Computed values

Formula  Space group  Case  Functional  Remark  Result
Pt(111)/Bi2Se3(0001) interface  -  -  r²SCAN+rVV10 with HSE06 band edges  this method failed a lab check: a barrier's change between two metals on one substrate  Schottky barrier Φp 0.85 eV
bixbyite yttria  -  Si_Y–H_i pair  HSE06  Si_Y–H_i(-2) has rearranged away from the named sites  (2−/0) transition level above the valence band 4.88 eV; (2−/0) transition level below the conduction band 0.78 eV
orthorhombic Sr3Te2Se  Immm, No. 71  600 K  r²SCAN+rVV10  -  wavenumber below which vibrational modes carry 50% of the heat current 50 cm⁻¹; wavenumber below which vibrational modes carry 90% of the heat current 94 cm⁻¹
MgHf2Rh4Zn  R-3m  neutral Rh-on-Zn antisite, 32-atom cell  r2SCAN  doubtful  density of states within about 0.4 eV of the Fermi energy 0.350 states/eV per atom
Rb2CaSn2S4  C2/m  -  r²SCAN+rVV10 shifted to the HSE06 gap  -  calculated optical absorption onset relative to Eg 0.13 eV; direct absorption coefficient at 589 nm 10 per μm; ideal PCE at 0.5 μm absorber thickness (direct transitions only) 27.9 %
tetragonal AgCu2AsS4  I-4, No. 82  (100) face  r²SCAN+rVV10  -  E_surf 0.55 J/m2
La2W2O9  P-1  Nb on W's site, site 2i at 0.34 0.35 0.8  HSE06  -  (0/1+) donor level above the valence band 0.77 eV; (0/1+) donor level below the conduction band 3.72 eV; (1−/0) acceptor level above the valence band 0.92 eV; (1−/0) acceptor level below the conduction band 3.56 eV
Bi2Fe3AlO9  Pbam  random alloy  r²SCAN+U  -  mixing energy 8.6 meV per atom; Ω (regular solution model) 0.173 eV per shared site; net magnetic spin moment μ_spin 0.00 μ_B/atom; ρ 6.33 g/cm³; departure of the cell volume from Vegard's law (positive if larger) 0.0 %
crystalline IrRu on a HfO2 substrate, with 2 interfacial O atoms per nm²  -  -  r2SCAN  a learned potential made the glass; this method failed its lab check  effective workfunction Φ_eff 4.923 eV
hexagonal Hf3Rh2Zn3  P-62m, No. 189  -  r2SCAN  -  imaginary part of the interband dielectric function at 3 eV 14; imaginary part of the interband dielectric function at 5 eV 9.0
NaFeTi3O8  Cm  -  G0W0@HSE06  -  G0W0/HSE06 lowest spin-allowed direct bandgap 4.55 eV; spin splitting of the conduction band edge (HSE06+G0W0) 0.00 eV; HSE06+G0W0 band gap 4.47 eV; splitting between majority- and minority-spin valence band edges in HSE06-based G0W0 0.00 eV
monoclinic Cd5ZnS4TeSe  Pm, No. 6  -  PET-MAD-S 1.6 (machine-learned potential)  -  volume per atom 26.3 Å3/atom
MnFe3Se4  P-42m  Au substituting for Mn, 1 in 4  r2SCAN  doubtful: the average over energy may be far from the value at the Fermi level itself, and can even change the other way  density of states within about 0.4 eV of the Fermi energy 0.451 states/eV per atom; near-EF spin polarization -32.18 %
monoclinic Cu2Au2Ag  C2/c, No. 15  biaxial ε∥ = +0.75%, (001) plane  PET-OMat-S (machine-learned potential)  -  frequency of the lowest Γ-point optical mode (negative values denote imaginary frequencies) 34.05 cm⁻¹
tetragonal La2MgCSb  P4/mmm, No. 123  -  r2SCAN  -  λ_dip (reflectance) 690 nm; reflectance at the dip 30 %
monoclinic Y2CO  C2/c, No. 15  -  r2SCAN  -  Re(ε) at 633 nm 5.7; imaginary dielectric function ε2(633 nm) 6.2